Calculated properties

P-type carriers in ordered Sr0.75Ca0.25S (Cmmm) was studied in HSE06 with spin–orbit coupling, where its S (600 K, doping 1e+18 cm⁻³) equals 647 μV/K, its S (600 K, doping 1e+19 cm⁻³) equals 450 μV/K, its S (600 K, doping 1e+20 cm⁻³) equals 261 μV/K and its S (600 K, doping 1e+21 cm⁻³) equals 114 μV/K.

Within DFT-r2SCAN, K4BaSi3O9 (Ama2) is found to have a CBM effective mass of 0.49 m_e.

ScHf2Zn3 (P4/mmm) was studied in DFT-r2SCAN, where its plasma frequency equals 3.18 eV, its rms band velocity at the Fermi level equals 3.32 ×10⁵ m/s, its bulk resistivity × electron mean free path equals 18.2 ×10⁻¹⁶ Ω m², its smallest intraband plasma frequency equals 2.75 eV, its maximum plasma frequency equals 3.37 eV and its ρλ product along the best axis equals 16.7 ×10⁻¹⁶ Ω m².

Within r2SCAN+rVV10, Ca2P (Fm-3m) is found to have a Ca 3d contribution to N(E_F) in states per eV per Ca atom of 0.43 and a P 3p contribution to N(E_F) in states per eV per P atom of 0.056.

CdBiSb (P1) was studied in r2SCAN+rVV10, where its stiffness matrix element C44 equals 10.9 GPa, its stiffness matrix element C66 equals 2.0 GPa, its stiffness matrix element C16 equals -0.2 GPa and its stiffness matrix element C24 equals -1.3 GPa.

Ca2ZnSn (Fm-3m) was studied in DFT-r2SCAN, where its interband part of Im ε(ω) at a photon energy of 3 eV equals 12 and its interband part of Im ε(ω) at a photon energy of 5 eV equals 4.5.

Within DFT-r2SCAN, a (010) slab of ZnBe2Te3 (Cc) is found to have a γ_surf of 0.38 J/m².

Within PET-OMat-S (machine-learned potential), ordered HgS0.25Te0.75 (P-4m2) is found to have a bulk modulus B of 35 GPa.

Within DFT-r2SCAN, ordered Sr0.5Ca1.5Si (Pmc2_1) is found to have an electron Fröhlich parameter α_e of 0.507, an electron polaron binding energy E_p of 15 meV, an electron-polaron mass m_pol of 0.29 m_e, a Fröhlich coupling constant α for holes of 0.854, a hole polaron stabilization energy of 25 meV and a polaron-renormalised hole mass of 0.76 m_e.

Y4Zr3ScP4 (C2/m) was studied in DFT-PBEsol, where its longitudinal sound velocity v_l (polycrystalline) equals 5.838 km/s, its v_t (polycrystal) equals 3.374 km/s and its elastic Debye temperature θ_D equals 410.2 K.

Within DFT-r2SCAN, Sr2PdPt3In4 (P-4m2) is found to have a plasma frequency of 4.52 eV, an rms band velocity at the Fermi level of 6.28 ×10⁵ m/s, a bulk resistivity × electron mean free path of 15.8 ×10⁻¹⁶ Ω m², a smallest intraband plasma frequency of 3.35 eV, a maximum plasma frequency of 5.01 eV and a ρλ product along the best axis of 12.6 ×10⁻¹⁶ Ω m².

Within DFT-PBEsol, CrRh3 (Pm-3m) is found to have a density of electronic states g(E) within roughly 0.2 eV on either side of the Fermi level of 0.904 states/eV per atom, a Fermi velocity averaged over the Fermi surface of 4.953 10⁵ m/s, a near-E_F spin polarization of 39.43 % and a maximum local spin moment of 1.672 μ_B.